Calculated properties

Formula, Symmetry, Case, Method, Surface energy [J/m2]
WFe₂Sr₃O₉(110) slab, "C2/m, monoclinic", "outermost layer half a plane of Fe, subsurface O (out of SrO₃), half a plane of Fe, SrO₂ (out of SrO₃), half a plane of Fe and SrO", r²SCAN+U, 1.25
MoSi₃C₄(010) slab, "Cm, monoclinic", thickness t = 7.7 Å, DFT-PBEsol, 2.24
Ti3NbFe8Sn4, Pm-3m, (110) surface, DFT-r2SCAN, 1.67
ordered Mg₀.₅Zn₀.₅O(010) slab, "Pna2₁, orthorhombic", "outermost layer MgZnO₂, subsurface MgZnO₂, pattern: 1 of 2 that end so", DFT-r2SCAN, 1.35